r²SCAN+rVV10 run on PaCsBr4 (#12) finished: electron mass (along c) = 0.46 m_e, electron mass (along b) = 2.2 m_e, electron mass (normal to the bc plane) = 10 m_e
DFT (r2SCAN) run on Rh2YLa2 (#127) finished: resistivity times mean free path along worst axis = 23.0 ×10⁻¹⁶ Ω m²
r²SCAN+rVV10 run on TiTeSe (#11) finished: field gradient Vzz (Ti) = -2.38 ×10²¹ V/m², field gradient's asymmetry (Ti) = 0.14, quadrupole coupling size (Ti) = 14.2 MHz, highest NQR line (Ti) = 3.04 MHz, field gradient Vzz (Te) = 12.6 ×10²¹ V/m², field gradient's asymmetry (Te) = 0.83
DFT (r2SCAN) run on SnZn2GeP4 (#82) (remark: signs depend on the cell's orientation) finished: piezoelectric stress coefficient (e14) = 0.03 C/m², piezoelectric stress coefficient (e15) = -0.01 C/m², piezoelectric stress coefficient (e31) = -0.02 C/m², piezoelectric stress coefficient (e36) = 0.05 C/m²
r²SCAN+rVV10 run on AcH2(111)/CaAgAs(10-10) junction finished: shortest distance across = 2.53 Å, interface dipole = -1.69 eV
r²SCAN+U run on K3CaCe2O6 (C2/m) finished: electrons per atom (filled shells, K 3p) = 5.9, band centre from the Fermi level (filled shells, K 3p) = -14.74 eV, electrons per atom (filled shells, Ce 5d) = 1.4, band centre from the Fermi level (filled shells, Ce 5d) = -4.13 eV, electrons per atom (filled shells, Ce 4f) = 1.0, band centre from the Fermi level (filled shells, Ce 4f) = -1.50 eV
r²SCAN+U run on GaMn2ZnO6 (#1) finished: elastic constant (C11) = 358 GPa, elastic constant (C12) = 167 GPa, elastic constant (C13) = 136 GPa, elastic constant (C22) = 335 GPa, elastic constant (C23) = 121 GPa, elastic constant (C33) = 301 GPa
DFT (r2SCAN) run on HfV4In (F-43m) finished: field gradient Vzz (Hf) = -1.06 ×10²¹ V/m², field gradient's asymmetry (Hf) = 0.00, quadrupole coupling size (Hf) = 86.4 MHz, highest NQR line (Hf) = 18.5 MHz, field gradient Vzz (V) = -3.24 ×10²¹ V/m², field gradient's asymmetry (V) = 0.08
DFT (r2SCAN) run on In2ScLa8 (#71) finished: shear modulus = 13.7 GPa, Young's modulus = 36.4 GPa, Poisson ratio = 0.33, density = 6.10 g/cm³, hydrostatic bulk modulus = 34.5 GPa, universal anisotropy index = 0.66
DFT (r2SCAN) run on HfMgSc2 (#123) finished: shear modulus = 37.3 GPa, Young's modulus = 93.4 GPa, Poisson ratio = 0.25, density = 5.19 g/cm³, hydrostatic bulk modulus = 62.7 GPa, universal anisotropy index = 2.6
hybrid DFT (HSE06) run on amorphous hafnium-oxygen (33.3 at.% Hf and 66.7 at.% O), Ag(i) center, avg. over sites (remark: this method missed its lab check; a learned potential made the glass) finished: vertical level above valence band (charge +2 to +1) = 2.04 eV, vertical level below conduction band (charge +2 to +1) = 3.58 eV, vertical level above valence band (charge 0 to +1) = 3.16 eV, vertical level below conduction band (charge 0 to +1) = 2.45 eV
HSE06+SOC run on La2Ti2O5Se2 (C2/m) finished: undoped carriers of each sign (900 K) = 1.2e+16 per cm³
hybrid DFT (HSE06) run on Al2GaAs3 (#9), Si(Ga) center finished: transition level above valence band (+1/0) = 2.04 eV, transition level below conduction band (+1/0) = 0.04 eV, transition level above valence band (0/-1) = 2.05 eV, transition level below conduction band (0/-1) = 0.03 eV
hybrid DFT (HSE06) run on TcCs3N3 (#12) finished: calculated least direct gap = 2.02 eV, calculated band gap with spin-orbit coupling = 1.76 eV
DFT (r2SCAN) run on Ba2LuB2O6Cl (#11) finished: energy above hull = 0.0 meV/atom, cohesive energy = 6.44 eV/atom, density = 5.33 g/cm³
DFT (r2SCAN) run on Cu3Pt4B3 (#220) finished: states at Fermi level with spin-orbit coupling = 0.47 per eV per atom, cohesive energy with spin-orbit coupling = 5.27 eV/atom
DFT (r2SCAN) run on NbTi3N (#12) finished: mean Bader charge (Ti) = 1.03 e, mean Bader charge (Nb) = -1.11 e, mean Bader charge (N) = -1.98 e
DFT (r2SCAN) run on Al9Au4Y11 (#65) finished: mean Bader basin volume (Y) = 16.9 Å³, mean Bader basin volume (Au) = 29.8 Å³, mean Bader basin volume (Al) = 27.7 Å³
DFT (r2SCAN) run on ScO2 (#12) finished: calculated least direct gap = 4.07 eV
DFT (r2SCAN) run on Cd2(OH)3Cl (Pnma) finished: bulk over shear modulus = 2.46, longitudinal sound speed = 3.69 km/s, transverse sound speed = 1.89 km/s, mean sound speed = 2.12 km/s, Debye temperature = 262 K, minimum lattice thermal conductivity = 0.72 W/(m K)
DFT (r2SCAN) run on YBa3Sb2O9 (#164) finished: mean Bader charge (Ba) = 1.59 e, mean Bader charge (Y) = 2.22 e, mean Bader charge (Sb) = 2.71 e, mean Bader charge (O) = -1.38 e
DFT (r2SCAN) run on Ni2ScP2 (#129) finished: volume = 13 Å³ per atom
DD-RSH-CAM run on GaN, K(i) center finished: transition level above valence band (+1/0) = 3.60 eV, transition level below conduction band (+1/0) = 0.03 eV
evGW0@r²SCAN run on Al2Ag2S3Te (#5), +0.8% uniaxial deformation along [001] finished: calculated band gap = 2.9 eV
r²SCAN+rVV10 with HSE06 band edges run on P63mc CdS(11-20) on Pbca HfO2(001) finished: valence offset (film less substrate) = 1.96 eV, conduction offset (film less substrate) = -1.86 eV
r²SCAN+U run on IrCoLaO6 (#149), at a temperature of 600 K finished: frequency below which heat is carried in 100 nm grains (50%) = 74 cm-1, frequency below which heat is carried in 100 nm grains (90%) = 290 cm-1
r²SCAN+rVV10 run on Cs2HgNbCl6 (C2/m) finished: net moment = 0.1 μB per atom
r²SCAN with HSE06 band edges run on ScBa2O3F (#107), V(Sc) center finished: emission width at 300 K (electron capture at charge -2) = 0.49 eV
DFT (r2SCAN) run on AlGaRh4Fe2 (#123) finished: net moment = 1.1 μB per atom
DFT-PBEsol run on ZnCaSi2N4 (#82) finished: calculated band gap = 2.7 eV
r²SCAN+rVV10 run on Sc3Se4 (#166) finished: bulk modulus = 42 GPa
DFT (r2SCAN) run on GaLa2Ge2 (#12) finished: plasma frequency = 1.86 eV, rms Fermi velocity = 3.79 ×10⁵ m/s, resistivity times mean free path = 57.8 ×10⁻¹⁶ Ω m², lowest plasma frequency = 1.61 eV, highest plasma frequency = 2.09 eV, resistivity times mean free path along best axis = 46.9 ×10⁻¹⁶ Ω m²